Simulation summary

beryllium cadmium selenide (BeCd3Se4) (space group I-42m) was studied in PBEsol (remark: without LO-TO splitting), where its highest phonon wavenumber at q = 0 (without LO–TO splitting) equals 459 1/cm.

intermetallic IrCu2Al (space group F-43m) was studied in HSE06 (remark: without LO-TO splitting), where its highest phonon wavenumber at q = 0 (without LO–TO splitting) equals 304 1/cm.

Within PBEsol, ilmenite MnCoO3 (remark: without LO-TO splitting) is found to have a highest phonon wavenumber at q = 0 (without LO–TO splitting) of 627 1/cm.

beta-zirconium monosilicide ((010) biaxial strain, ε = +3%) was studied in r²SCAN (remark: without LO-TO splitting), where its highest phonon wavenumber at q = 0 (without LO–TO splitting) equals 351 1/cm.

intermetallic NiGa2Al6 (space group P-62m) was studied in PBEsol (remark: without LO-TO splitting), where its highest phonon wavenumber at q = 0 (without LO–TO splitting) equals 323 1/cm.

hcp iron (space group P6_3/mmc) was studied in PBEsol (remark: without LO-TO splitting), where its highest phonon wavenumber at q = 0 (without LO–TO splitting) equals 341 1/cm.

Within PET-OMat-S (machine-learned potential), Pb4N2Se (space group Cmcm) (remark: without LO-TO splitting) is found to have a highest phonon wavenumber at q = 0 (without LO–TO splitting) of 391 1/cm.

ordered Hg0.125Cd0.875S0.75Se0.25 (space group P3m1) was studied in Stillinger-Weber (force field) (remark: without LO-TO splitting), where its highest phonon wavenumber at q = 0 (without LO–TO splitting) equals 375 1/cm.